DFT results

r2SCAN predicts that tetragonal Ti2FeIr2AgAl2 (space group P-4m2) has a number of 4d electrons per silver atom in filled states of 9.7, an occupied Ag 4d band centre relative to EF of -6.10 eV, a number of 3p electrons per aluminum atom in filled states of 2.5 and an occupied Al 3p band centre relative to EF of -3.88 eV.

r2SCAN predicts that rhombohedral Li4Sc3PuS8 (space group R-3m) has a number of 3d electrons per scandium atom in filled states of 1.6, a number of 6d electrons per plutonium atom in filled states of 2.3, a number of 5f electrons per plutonium atom in filled states of 5.3, a barycentre of the filled part of the Pu 5f band referenced to the valence band edge Ev of -0.66 eV, a number of 3p electrons per sulfur atom in filled states of 4.9 and a barycentre of the filled part of the S 3p band referenced to the valence band edge Ev of -3.28 eV.

r2SCAN+rVV10 predicts that tetragonal Ba2IrN (space group I-42d) has a number of 5p electrons per barium atom in filled states of 5.9, an occupied Ba 5p band centre relative to EF of -13.90 eV, a number of 5d electrons per iridium atom in filled states of 7.8, an occupied Ir 5d band centre relative to EF of -2.92 eV, a number of 2p electrons per nitrogen atom in filled states of 4.2 and an occupied N 2p band centre relative to EF of -4.75 eV.

r2SCAN gives trigonal MgInIO6 (space group P-31c) a number of 2p electrons per oxygen atom in filled states of 5.0 and a barycentre of the filled part of the O 2p band referenced to the valence band edge Ev of -2.35 eV.

r2SCAN gives FrCm(SeO4)2 (space group P-3) a number of 2p electrons per oxygen atom in filled states of 4.9 and a barycentre of the filled part of the O 2p band referenced to the valence band edge Ev of -2.59 eV.

r2SCAN predicts that FePd6In (space group P4/mmm) has a number of 3d electrons per iron atom in filled states of 6.3, an occupied Fe 3d band centre relative to EF of -4.08 eV, a number of 4d electrons per palladium atom in filled states of 9.3, an occupied Pd 4d band centre relative to EF of -2.73 eV, a number of 5s electrons per indium atom in filled states of 1.1 and an occupied In 5s band centre relative to EF of -5.99 eV.

r2SCAN predicts that tetragonal PtGaSi (space group P4/nmm) has a number of 5d electrons per platinum atom in filled states of 8.9, an occupied Pt 5d band centre relative to EF of -4.76 eV, a number of 4s electrons per gallium atom in filled states of 1.1, an occupied Ga 4s band centre relative to EF of -6.76 eV, a number of 4p electrons per gallium atom in filled states of 2.1 and an occupied Ga 4p band centre relative to EF of -3.97 eV.

r2SCAN gives monoclinic Zr3RuGa3 (space group C2/m) a number of 4d electrons per zirconium atom in filled states of 2.9, an occupied Zr 4d band centre relative to EF of -1.69 eV, a number of 4d electrons per ruthenium atom in filled states of 7.4, an occupied Ru 4d band centre relative to EF of -2.30 eV, a number of 4s electrons per gallium atom in filled states of 1.1 and an occupied Ga 4s band centre relative to EF of -6.76 eV.

r2SCAN gives cubic Ti2VAl (space group Fm-3m) a number of 3d electrons per titanium atom in filled states of 3.0, an occupied Ti 3d band centre relative to EF of -1.56 eV, a number of 3d electrons per vanadium atom in filled states of 3.8, an occupied V 3d band centre relative to EF of -1.75 eV, a number of 3p electrons per aluminum atom in filled states of 2.7 and an occupied Al 3p band centre relative to EF of -2.60 eV.

r2SCAN gives orthorhombic Sc2Mg5In (space group Amm2) a number of 3d electrons per scandium atom in filled states of 2.2, an occupied Sc 3d band centre relative to EF of -1.07 eV, a number of 5s electrons per indium atom in filled states of 1.5, an occupied In 5s band centre relative to EF of -5.82 eV, a number of 5p electrons per indium atom in filled states of 3.4 and an occupied In 5p band centre relative to EF of -2.35 eV.

r2SCAN predicts that tetragonal BaSrCaMg (space group P4mm) has a number of 5p electrons per barium atom in filled states of 6.0 and an occupied Ba 5p band centre relative to EF of -14.38 eV.

r2SCAN gives tetragonal TiCuIn2 (space group P4/mmm) a number of 5p electrons per indium atom in filled states of 2.4 and an occupied In 5p band centre relative to EF of -3.43 eV.

r2SCAN predicts that orthorhombic ScHf3Pt2 (space group Pmc21) has a number of 3d electrons per scandium atom in filled states of 1.8, an occupied Sc 3d band centre relative to EF of -1.88 eV, a number of 5d electrons per hafnium atom in filled states of 3.0, an occupied Hf 5d band centre relative to EF of -2.46 eV, a number of 5d electrons per platinum atom in filled states of 8.7 and an occupied Pt 5d band centre relative to EF of -4.37 eV.

r2SCAN predicts that orthorhombic BaIn2Ge (space group Cmcm) has a number of 4s electrons per germanium atom in filled states of 1.4, an occupied Ge 4s band centre relative to EF of -8.70 eV, a number of 4p electrons per germanium atom in filled states of 3.0 and an occupied Ge 4p band centre relative to EF of -3.11 eV.

r2SCAN predicts that tetragonal CaPd14Bi (space group P4/mmm) has a number of 4d electrons per palladium atom in filled states of 9.4, an occupied Pd 4d band centre relative to EF of -2.41 eV, a number of 6s electrons per bismuth atom in filled states of 1.7, an occupied Bi 6s band centre relative to EF of -11.57 eV, a number of 6p electrons per bismuth atom in filled states of 3.0 and an occupied Bi 6p band centre relative to EF of -4.53 eV.

r2SCAN gives hexagonal V2Fe3Ge (space group P63/mmc) a number of 3d electrons per vanadium atom in filled states of 3.9, an occupied V 3d band centre relative to EF of -1.75 eV, a number of 3d electrons per iron atom in filled states of 6.8, an occupied Fe 3d band centre relative to EF of -2.80 eV, a number of 4s electrons per germanium atom in filled states of 1.4 and an occupied Ge 4s band centre relative to EF of -9.97 eV.

r2SCAN+rVV10 gives tetragonal K5AgO2S (space group P4/mmm) a number of 3p electrons per potassium atom in filled states of 5.9, a barycentre of the filled part of the K 3p band referenced to the valence band edge Ev of -13.52 eV, a number of 4d electrons per silver atom in filled states of 9.6, a barycentre of the filled part of the Ag 4d band referenced to the valence band edge Ev of -3.46 eV, a number of 2p electrons per oxygen atom in filled states of 5.3 and a barycentre of the filled part of the O 2p band referenced to the valence band edge Ev of -1.35 eV.

r2SCAN+U+rVV10 predicts that tetragonal Rb2AgCuBr4Cl2 (space group I4/mmm) has a number of 4p electrons per rubidium atom in filled states of 6.0, an occupied Rb 4p band centre relative to EF of -9.76 eV, a number of 4d electrons per silver atom in filled states of 9.6, an occupied Ag 4d band centre relative to EF of -3.77 eV, a number of 3d electrons per copper atom in filled states of 9.6 and an occupied Cu 3d band centre relative to EF of -3.32 eV.

r2SCAN predicts that orthorhombic Y3Ag4Sn4 (space group Immm) has a number of 5p electrons per tin atom in filled states of 3.3 and an occupied Sn 5p band centre relative to EF of -2.70 eV.

r2SCAN gives monoclinic MgAg2Zn3 (space group C2/m) a number of 4d electrons per silver atom in filled states of 9.9, an occupied Ag 4d band centre relative to EF of -5.56 eV, a number of 3d electrons per zinc atom in filled states of 10 and an occupied Zn 3d band centre relative to EF of -7.86 eV.

r2SCAN predicts that cubic Rb2BiNpO6 (space group Fm-3m) has a number of 4p electrons per rubidium atom in filled states of 5.9, a barycentre of the filled part of the Rb 4p band referenced to the valence band edge Ev of -9.26 eV, a number of 6s electrons per bismuth atom in filled states of 1.8, a barycentre of the filled part of the Bi 6s band referenced to the valence band edge Ev of -8.16 eV, a number of 6p electrons per bismuth atom in filled states of 1.2 and a barycentre of the filled part of the Bi 6p band referenced to the valence band edge Ev of -3.82 eV.

r2SCAN+U gives triclinic Tl2PbCuF6 (space group P-1) a number of 6p electrons per lead atom in filled states of 0.7, a barycentre of the filled part of the Pb 6p band referenced to the valence band edge Ev of -4.08 eV, a number of 3d electrons per copper atom in filled states of 9.1, a barycentre of the filled part of the Cu 3d band referenced to the valence band edge Ev of -3.21 eV, a number of 2p electrons per fluorine atom in filled states of 5.6 and a barycentre of the filled part of the F 2p band referenced to the valence band edge Ev of -3.16 eV.

r2SCAN gives orthorhombic Sc3IrB7 (space group Cmcm) a number of 3d electrons per scandium atom in filled states of 1.9, an occupied Sc 3d band centre relative to EF of -2.99 eV, a number of 5d electrons per iridium atom in filled states of 7.5, an occupied Ir 5d band centre relative to EF of -5.16 eV, a number of 2p electrons per boron atom in filled states of 2.6 and an occupied B 2p band centre relative to EF of -4.93 eV.

r2SCAN predicts that orthorhombic Mg5Ga3 (space group Cmmm) has a number of 4s electrons per gallium atom in filled states of 1.6, an occupied Ga 4s band centre relative to EF of -6.00 eV, a number of 4p electrons per gallium atom in filled states of 3.1 and an occupied Ga 4p band centre relative to EF of -2.66 eV.